SrCuMg(PO<sub>4</sub>)<sub>2</sub> (P-1)
functional: r²SCAN+U
P–O nearest-neighbor distance: 1.51 angstrom
Cu–O nearest-neighbor distance: 1.91 angstrom
Mg–O nearest-neighbor distance: 2.05 angstrom
Sr–O nearest-neighbor distance: 2.51 angstrom

BiCoSeO<sub>6</sub> (P-31c)
functional: r²SCAN + spin-orbit coupling
spin splitting of the valence band: 0.00 meV
valence-band spin-splitting coefficient α: 0.00 eV Å
conduction-band spin splitting: 0.00 meV
conduction-band spin-splitting coefficient α: 0.00 eV Å

K<sub>3</sub>NaHf<sub>2</sub>O<sub>6</sub> (C2/m)
functional: r2SCAN
Hf quadrupolar coupling magnitude: 798 MHz
highest Hf NQR frequency: 171 MHz

RbHg(OCN)<sub>3</sub> (Pnma)
functional: r2SCAN
C–O nearest-neighbor distance: 1.18 angstrom
C–N nearest-neighbor distance: 1.20 angstrom
Hg–N nearest-neighbor distance: 2.10 angstrom
Rb–O nearest-neighbor distance: 2.90 angstrom

CsGdSe2TeZn (#63)
functional: r²SCAN+rVV10
Gd quadrupolar coupling magnitude: 303 MHz
highest Gd NQR frequency: 156 MHz
EFG tensor eigenvalue V<sub>zz</sub> for Zn: -3.15 ×10²¹ V/m²
EFG asymmetry parameter η at the Zn site: 0.73
Zn quadrupolar coupling magnitude: 9.29 MHz
highest Zn NQR frequency: 2.57 MHz

Rh<sub>3</sub>VS<sub>4</sub> (P-43m), at a temperature of 300 K
functional: r2SCAN
remark: metallic, and in good metals electrons carry most of the heat; the lattice part leaves out scattering by electrons, so may be too high
lattice thermal conductivity κ<sub>L</sub>: 2.4 W/mK
phonon thermal conductivity of the isotopically pure crystal: 2.4 W/mK
lattice thermal conductivity at a crystallite size of 100 nm: 1.8 W/mK
thermal diffusivity of the lattice: 1.4 mm²/s
ρc_v: 1.78 MJ/(m³ K)
anharmonic phonon linewidth as a percentage of phonon frequency (weighted by heat capacity): 2.4

Sc<sub>4</sub>CoZn<sub>3</sub> (P4/mmm)
functional: r2SCAN
net spin moment: 0.0 Bohr magnetons per atom

Cs<sub>2</sub>Co<sub>3</sub>ScF<sub>12</sub> (P-1)
functional: r²SCAN+U shifted to the HSE06 gap
long-wavelength refractive index: 1.59
electronic part of the relative permittivity (ε<sub>el</sub>): 2.53
n at 589 nm: 1.59
Δn(λ → ∞): 0.140
Δn at 589 nm: 0.183
absorption threshold for vertical transitions at α = 1 μm⁻¹: 1.43 eV

Na2CdZn2O4 (C2/m)
functional: r2SCAN
average electron effective mass: 0.34 m₀

Sc<sub>3</sub>In<sub>2</sub>Al (P4/mmm)
functional: r2SCAN
Al quadrupolar coupling magnitude: 9.13 MHz
highest Al NQR frequency: 2.74 MHz

SrAmHfTiO<sub>6</sub> (F-43m)
functional: r²SCAN+U
net spin moment: 0.7 Bohr magnetons per atom

C12H14O2S (P-1)
functional: r²SCAN+rVV10
elastic modulus c<sub>44</sub>: 5.7 GPa
elastic modulus c<sub>55</sub>: 4.4 GPa
elastic modulus c<sub>66</sub>: 9.4 GPa
elastic modulus c<sub>14</sub>: 0.2 GPa
elastic modulus c<sub>15</sub>: -1.2 GPa
elastic modulus c<sub>16</sub>: -0.1 GPa

MgPb<sub>3</sub>SnTe<sub>5</sub> (R3m), R3m atomic arrangement with 21% mixed pairs
functional: r2SCAN
ΔH<sub>f</sub>: -0.5 eV per atom

FeNiIr<sub>4</sub>Ga<sub>2</sub> (P4/mmm)
functional: r2SCAN
real part of the dielectric function at 633 nm: 7.9
imaginary relative permittivity (2nk) at 633 nm: 28

Ti(AsO<sub>4</sub>)F (C2/c)
functional: r2SCAN
EFG tensor eigenvalue V<sub>zz</sub> for Ti: 7.35 ×10²¹ V/m²
EFG asymmetry parameter η at the Ti site: 0.12
Ti quadrupolar coupling magnitude: 43.9 MHz
highest Ti NQR frequency: 9.39 MHz
EFG tensor eigenvalue V<sub>zz</sub> for As: -3.01 ×10²¹ V/m²
EFG asymmetry parameter η at the As site: 0.94

CoPdPtAu (P4mm)
functional: r2SCAN
Co–Pt nearest-neighbor distance: 2.59 angstrom
Co–Pd nearest-neighbor distance: 2.61 angstrom
shortest Au–Au distance: 2.79 angstrom